Simulation summary

* Co4C2AsCl (P-6m2): DFT-r2SCAN cell volume (Z = 1) 86.20 Å³, volume per atom 10.77 Å³
* Co2PtS4 (Fd-3m): DFT-r2SCAN cell volume 859.0 Å³, number of formula units Z 8
* IrCu2Al4 (Cmmm): PET-OMAD-S (machine-learned potential) cell volume 199.7 Å³, number of formula units Z 2
* La4AsP2Se (P2/m): DFT-HSE06 cell volume (Z = 1) 225.0 Å³, volume per atom 28.13 Å³